First-principles data

Within r2SCAN, orthorhombic FeMn5 in Cmmm, no. 65 is found to have a vibrational free energy (50 K) of 35 meV/atom, a vibrational free energy (100 K) of 32 meV/atom, a vibrational free energy (200 K) of 17 meV/atom, a vibrational free energy (298 K) of -9 meV/atom, a vibrational free energy (600 K) of -131 meV/atom and a vibrational free energy (1000 K) of -352 meV/atom.
Within r2SCAN, orthorhombic Rh4Mg2Si3 in Cmce, no. 64 is found to have a width of hyperbolic range of 0.00 eV and a mean interband ε2 from 800 to 2500 nm of 40.
monoclinic ReCu3Cl2F6 in C2/m, no. 12 was studied in r²SCAN+rVV10, where its states at the Fermi level per eV per atom of its element (Cu 3d) equals 0.89, its states at the Fermi level per eV per atom of its element (Re 5d) equals 0.38, its states at the Fermi level per eV per atom of its element (Cl 3p) equals 0.096 and its states at the Fermi level per eV per atom of its element (F 2p) equals 0.085.
Within r²SCAN+rVV10, La3SeS3 in R-3 is found to have a formation energy of -2.41 eV/atom.